formula & symmetry & case & functional & remark & result \\
\hline
Co(SO$_4$)$_2$ & P1 & - & r2SCAN+U & - & B/G ratio 1.89; compressional wave velocity 4.39 km s⁻¹; shear wave velocity 2.45 km s⁻¹; Debye-averaged speed of sound 2.72 km s⁻¹; Debye characteristic temperature 341 K; minimum lattice thermal conductivity 0.91 W/(m K) \\
Ti4InSiN2 & P-6m2 & - & r²SCAN & - & mean atomic volume 13.3 Å3/atom \\
Ba$_8$Sn$_4$S$_{15}$ & Pca2$_1$ & - & revPBE & - & formation energy -1.44 eV per atom \\
Sc$_2$GeSe & R$\bar{3}$m & - & the RPA on formation and cohesion (on r2SCAN's orbitals) & - & RPA formation energy -1.36 eV per atom; E$_{coh}$ (RPA) 4.88 eV per atom \\
YRh5Sb2 & Immm & - & r²SCAN & - & yttrium electric field gradient (V$_{zz}$) 5.87 ×10²¹ V/m²; (V$_{xx}$ − V$_{yy}$)/V$_{zz}$ at the Y site 0.39; antimony electric field gradient (V$_{zz}$) 11.8 ×10²¹ V/m²; (V$_{xx}$ − V$_{yy}$)/V$_{zz}$ at the Sb site 0.76; Sb quadrupolar coupling magnitude 155 MHz; highest nuclear quadrupole resonance frequency of antimony 42.5 MHz \\
Hf6PtAl2 & P-62m & Cd substituting for Al, 1 in 6 & GGA-PBEsol & - & substitution energy 1.19 eV \\
MgIn2P2 & P63/mmc & - & r²SCAN & - & unit-cell edge length a 3.932 Å; c 17.01 Å; mass per unit volume 4.607 g/cc; ⟨d$_{NN}$⟩ 2.635 Å \\
Zr$_2$ON$_2$ & P1 & carbon at the oxygen position (C$_\text{O}$), 1a position (0.29, 0.3, 0.82), optimal growth conditions for forming this defect & r2SCAN with HSE06 band edges & further charges may be stable & charge-state +1 formation energy (E$_F$ at the VB maximum) 2.46 eV; charge-state 0 formation energy (E$_F$ at the VB maximum) 4.23 eV; charge-state -1 formation energy (E$_F$ at the VB maximum) 5.52 eV \\
Li$_2$VBr$_2$Cl$_2$ & Cmmm & - & r2SCAN+U & - & number of electrons in occupied 3d states per V atom 3.7; centre of gravity of the occupied V 3d states with respect to the top of the valence band -0.77 eV; number of electrons in occupied 4p states per Br atom 5.5; centre of gravity of the occupied Br 4p states with respect to the top of the valence band -3.10 eV; number of electrons in occupied 3p states per Cl atom 5.7; centre of gravity of the occupied Cl 3p states with respect to the top of the valence band -3.64 eV \\
Ag2BiAlS4 & Pmn21 & - & r²SCAN & - & silver electric field gradient (V$_{zz}$) 3.74 ×10²¹ V/m²; (V$_{xx}$ − V$_{yy}$)/V$_{zz}$ at the Ag site 0.85; bismuth electric field gradient (V$_{zz}$) -11.5 ×10²¹ V/m²; (V$_{xx}$ − V$_{yy}$)/V$_{zz}$ at the Bi site 0.37; Bi quadrupolar coupling magnitude 118 MHz; highest nuclear quadrupole resonance frequency of bismuth 19.4 MHz \\
ThPtSi & I41md & - & r²SCAN & - & ρ × λ (worst axis) 30.1 ×10⁻¹⁶ Ω m² \\
Sc3InS6 & C2 & - & r²SCAN & - & formation energy -1.81 eV per atom \\
Sr$_2$STe & R3m & at the lattice parameters of Ba$_2$STe & r2SCAN+D3(BJ) & - & calculated smallest valence-to-conduction band gap at the same k-point 2.213 eV \\
CaAu$_2$Si$_2$ & - & (100) film, roughly 11 Å in thickness, outermost Au sites occupied by Ag & PBEsol+D3 & - & average DOS within approximately ±0.2 eV of the Fermi level 0.386 states/eV per atom \\
Rb$_3$Ac$_3$NpS$_8$ & R$\bar{3}$m & 237Np Mössbauer spectrum & r2SCAN+rVV10 & - & Np Mössbauer shift δ (w.r.t. NpAl$_2$) -2 mm/s \\
KV$_3$Te$_3$ & P$\bar{1}$ & - & r2SCAN+rVV10 & - & maximum local magnetic moment 1.74 μ_B; magnetic polarization J 0.00 T; magnetic energy difference ΔE = E$_{other}$ − E$_{FM}$ (lowest-energy other order) -194 meV per magnetic atom \\
CuSc$_2$SbO$_6$ & R3 & - & r²SCAN & - & number of electrons in occupied 5p states per Sb atom 1.1; centre of gravity of the occupied Sb 5p states with respect to the top of the valence band -7.00 eV; number of electrons in occupied 2p states per O atom 5.0; centre of gravity of the occupied O 2p states with respect to the top of the valence band -4.83 eV \\
Pb2VO2(SeO3)2Cl & P21 & - & r2SCAN+rVV10 & - & formation energy -1.51 eV per atom \\
FeCo$_2$Ga$_3$ & P4/mmm & +1% (001) biaxial strain & GGA-PBEsol & - & magnetization M 0.03 Bohr magnetons per atom \\
TiNb$_3$Ga$_2$ & Cmmm & - & r²SCAN & - & average net Bader charge per Ti atom 0.98 e; average net Bader charge per Nb atom 0.25 e; average net Bader charge per Ga atom -0.86 e \\
C$_6$H$_6$N$_2$O$_4$S & P2$_1$ & - & r2SCAN+rVV10 & - & sulfur electric field gradient (V$_{zz}$) 2.46 ×10²¹ V/m²; (V$_{xx}$ − V$_{yy}$)/V$_{zz}$ at the S site 0.12; S quadrupolar coupling magnitude 4.12 MHz; highest nuclear quadrupole resonance frequency of sulfur 2.07 MHz \\
SbSeS$_5$ & P1 & - & r2SCAN+rVV10 & - & 45 component of the elastic stiffness tensor in Voigt notation -1.7 GPa; 46 component of the elastic stiffness tensor in Voigt notation 0.9 GPa; 56 component of the elastic stiffness tensor in Voigt notation 2.7 GPa \\
CuAlTe$_2$(110)/AlSb(110) junction & - & - & r2SCAN+rVV10 with dielectric-dependent hybrid r2SCAN band edges & - & VBO (film relative to the substrate) -0.22 eV \\
Al$_2$NP & P3m1 & +1% (0001) biaxial strain & LDA (VWN) & - & calculated E$_g$ 0.00 eV \\
Ra$_2$Cu$_2$PuSe$_5$ & C2/m & - & r2SCAN+rVV10 & - & VB1–VB2 splitting in the spin channel of the VBM 0.01 eV \\
Pb4SnS4Se & R-3m & - & rev-vdW-DF2 & - & frequency of the lowest Γ-point optical mode (negative values denote imaginary frequencies) 20.96 cm-1 \\
YRuIr$_2$B & P4/mmm & - & r²SCAN & - & closest Ir–B contact distance 2.08 Å; closest Ru–B contact distance 2.12 Å; closest Y–Ru contact distance 2.94 Å \\
CuNiSbS$_4$ & Imma & - & r²SCAN & - & energy above the ground-state hull 25 meV per atom; cohesive energy per atom 3.62 eV per atom; mass per unit volume 4.77 g/cc; ΔH$_f$ (incl. SOC) -0.347 eV per atom \\
BaH$_2$TeO$_2$F$_4$ & Pmn2$_1$ & holes & r2SCAN with spin–orbit coupling & The holes are so heavy that they may hop rather than move in bands, which the calculation assumes & Seebeck coefficient (1e+18 cm⁻³ doping, 300 K) 837 uV/K; Seebeck coefficient (1e+19 cm⁻³ doping, 300 K) 638 uV/K; Seebeck coefficient (1e+20 cm⁻³ doping, 300 K) 440 uV/K; Seebeck coefficient (1e+21 cm⁻³ doping, 300 K) 242 uV/K \\
Fr2CaCl4 & I4/mmm & - & MS0 & - & calculated smallest valence-to-conduction band gap at the same k-point 5.676 eV \\
Zr$_2$AuO & Cmcm & - & r²SCAN & - & density of states at the Fermi energy 0.53 per eV per atom \\
CaMgGa$_2$ & P4/mmm & - & r²SCAN & - & density of states at the Fermi energy 0.27 per eV per atom \\